Calculated properties

GFN1-xTB (tight binding) predicts that Si4C3Sn in P3m1, No. 156 has a unit cell volume (8 atoms) of 110.9 Å³.
PET-MAD-S 1.6 (machine-learned potential) gives In2NSb in P-4m2 a conventional cell volume (Z = 1) of 95.20 Å³.
DFT-PBEsol gives Ta2SiGe3 in P3m1 a volume of the conventional unit cell (6 atoms) of 134.1 Å³ and a volume per atom of 22.35 Å³.
DFT (r2SCAN) gives Rb2MgSiS4 in I-42m a cell volume (Z = 2) of 408.7 Å³ and a volume per atom of 25.54 Å³.
PET-OMat-S (machine-learned potential) gives Cu2SiS3 in Imm2, No. 44 a volume of the unit cell of 213.9 Å³, a number of formula units Z of 2 and a volume per atom of 17.83 Å³.
PET-OMAD-S (machine-learned potential) gives ferroelectric lithium tantalate in R3c, No. 161 a volume of the conventional unit cell (hexagonal axes) of 314.8 Å³ and a number of atoms in the cell of 30.
DFT (r2SCAN) gives BaScO2(OH) in Pm a cell volume V (Z = 1) of 75.78 Å³.
hybrid DFT (HSE06) predicts that In2PSb in Cm, No. 8 has a conventional cell volume of 480.4 Å³ and a number of formula units Z of 4.
PET-MAD-S 1.6+D3(BJ) (machine-learned potential) gives C5H10N2O7P2 in P-1 a unit-cell volume of 463.0 Å³, a number of formula units Z of 2 and a volume per atom of 8.903 Å³.
DFT (r2SCAN) predicts that Cd2Ir2O7 in Fd-3m, No. 227 has a unit cell volume of 1037 Å³, a number of formula units Z of 8 and a volume per atom of 11.78 Å³.
r2SCAN+rVV10 gives Rb2ReBr6 in Fm-3m, No. 225 a volume of the unit cell of 1132 Å³ and a number of atoms in the cell of 36.
PET-OMat-S (machine-learned potential) gives BaPt in R-3m, No. 166 a unit cell volume (hexagonal axes, Z = 6) of 467.1 Å³.